Calculated properties

We ran DFT (r2SCAN) on KYbS2 (R-3m, No. 166) (for T = 300 K) and found that its median free path (heat carriers) is 37 nm, its median speed (heat carriers) is 2.0 km/s and its median lifetime (heat carriers) is 20 ps.

We ran DFT (r2SCAN) on KUS3 (Cmcm) and found that its largest atomic moment is 1.21 μB, its magnetisation is 0.00 T and its lead of parallel spins over the best other order is -11 meV per magnetic atom.

We ran DFT (r2SCAN) on La2AuIn (P4/mmm, No. 123) and found that its states at the Fermi level per eV per atom of its element (La 5d) is 1.01, its states at the Fermi level per eV per atom of its element (La 4f) is 0.11, its states at the Fermi level per eV per atom of its element (Au 5d) is 0.090, its states at the Fermi level per eV per atom of its element (In 5s) is 0.040 and its states at the Fermi level per eV per atom of its element (In 5p) is 0.44.

When CsMg3ZnAs3 (Pmm2, No. 25) is calculated with r2SCAN+rVV10, the electron mass (along a) is 0.32 m_e, the electron mass (along b) is 0.34 m_e and the electron mass (along c) is 0.44 m_e.

We ran DFT (r2SCAN) on CaYRhPt (P4mm, No. 99) and found that its electrons per atom (filled shells, Y 4d) is 2.1, its band centre from the Fermi level (filled shells, Y 4d) is -2.65 eV, its electrons per atom (filled shells, Rh 4d) is 8.7, its band centre from the Fermi level (filled shells, Rh 4d) is -1.95 eV, its electrons per atom (filled shells, Pt 5d) is 9.2 and its band centre from the Fermi level (filled shells, Pt 5d) is -3.03 eV.

When Ti3CuN (Cmcm, No. 63) is calculated with DFT (r2SCAN), the mean Bader charge (Ti) is 1.24 e, the mean Bader charge (Cu) is -1.78 e and the mean Bader charge (N) is -1.95 e.

When a-TaO2.14N0.24/InAlAs2 is calculated with DFT (r2SCAN) (remark: a learned potential made the glass; this method failed its lab check), the insulator density is 7.272 g/cm³ and the insulator's optical permittivity is 4.329.

We ran DFT (r2SCAN) on BiCo2O6 (P-31m) (remark: the magnetic order is undecided) and found that its largest atomic moment is 0.43 μB, its magnetisation is 0.17 T, its size of the spin polarisation at Fermi level is 72 % and its lead of parallel spins over the best other order is 4 meV per magnetic atom.

When Bi2Te3 (I4_1md, No. 109) is calculated with DFT (LDA) (remark: doubtful: it includes the strain energy of another functional's geometry), the formation energy is 0.1 eV per atom. When Bi2Te3 (R-3m) is measured, the formation enthalpy is -77.38 kJ/mol (273 K, metal solution calorimetry).

We ran DFT (r2SCAN) on Zn3Ti2O7 (Cmc2_1, No. 36) and found that its lattice thermal conductivity in its best direction at 300 K by the Boltzmann equation in r2SCAN is 3.05 W/(m K).

We ran a learned potential on amorphous Si86Ti8Al6 oxynitride with 12% N and found that its density is 2.376 g/cm³, its number density is 69.452 atoms/nm³ and its mean coordination of the cations is 4.029.

When C12H15NO4 (P-1, No. 2) is calculated with r2SCAN+rVV10, the field gradient Vzz (N) is -1.87 ×10²¹ V/m², the field gradient's asymmetry (N) is 0.96, the quadrupole coupling size (N) is 0.925 MHz and the highest NQR line (N) is 0.915 MHz.